SSbSe (P3m1, No. 156) by GGA-PBEsol → volume of the unit cell 72.24 Å³, number of atoms in the cell 3, volume per atom 24.08 Å³
Pt4RuTa (F-43m, No. 216) by GGA-PBEsol → volume of the unit cell 379.6 Å³, number of formula units Z 4
HgZn3STe3 (Amm2) by HSE → volume of the unit cell 449.7 Å³, number of atoms in the cell 16
Ba3Zn2Ga4 (Cmmm) by r²SCAN → volume of the unit cell 517.5 Å³, number of formula units Z 2